DFT results

C14 Laves phase PrMn₂ / r²SCAN / Re(ε) at 633 nm: -7.4 / imaginary part of the dielectric constant at a wavelength of 633 nm: 19
SrCaP2 [P-62m], Se on P's site, site 4h at 1/3 2/3 0.31 / r2SCAN+rVV10 with HSE06 band edges / N_unpaired (q = +1): 0.00 / N_unpaired (q = 0): 1 / N_unpaired (q = -1): 0.00
RbErHgTe₃ [Cmcm] / r²SCAN / formation energy: -1.15 eV/atom
La₂BiNiO₆ [P2₁/c] / r2SCAN+U / first-neighbor distance r(Ni–O): 2.08 Å / first-neighbor distance r(Bi–O): 2.23 Å / first-neighbor distance r(La–O): 2.39 Å
Y2Fe2CSi2 [C2/m] / r²SCAN / average nearest-neighbor distance around Y (CN = 2): 2.564 Å
Fe₅Ga₂Si [I4/mmm], (001) surface, terminated by Ga over 2 Fe / r²SCAN / outward relaxation of surface Ga atoms relative to the slab center: -0.25 Å
nickel tungstate [P2/c], magnetic moments in a 90° spiral / GGA-PBEsol / net magnetic moment μ: 0.00 Bohr magnetons per atom
Mn2Ni9Ge [P4/mmm] / r²SCAN / optical reflectivity R at 450 nm: 58 % / optical reflectivity R at 550 nm: 63 % / optical reflectivity R at 633 nm: 62 % / optical reflectivity R at 650 nm: 62 %
Ti₃SeBr₄Cl₃ [P3] / r2SCAN+U+rVV10 / occupation n_3p per Cl atom: 5.4 / band center ε_3p − E_VBM of occupied Cl states: -3.63 eV
VGeO₄ [I4̄], neutral vanadium vacancy, supercell of 30 atoms / r²SCAN / calculated max. energy gap near EF: 1.143 eV / calculated highest occupied to lowest unoccupied eigenvalue gap: 1.143 eV
Ti2Fe2CoPtAl2 [P-4m2] / r²SCAN / absolute value of eQV_zz/h at the cobalt nucleus: 11.1 MHz / position of the highest-frequency peak in the cobalt NQR spectrum: 2.26 MHz / Vzz at the Al nucleus: 0.11 ×10²¹ V/m² / EFG asymmetry (Al): 0.30 / absolute value of eQV_zz/h at the aluminum nucleus: 0.400 MHz / position of the highest-frequency peak in the aluminum NQR spectrum: 0.118 MHz
Rb₂O₂H₂SeCl₄ [Cmc2₁], n-type conduction / r2SCAN with spin–orbit coupling / (PF/τ)_max (300 K): 18 ×10¹⁰ W/(m K² s) / (PF/τ)_max (600 K): 28 ×10¹⁰ W/(m K² s) / (PF/τ)_max (900 K): 28 ×10¹⁰ W/(m K² s)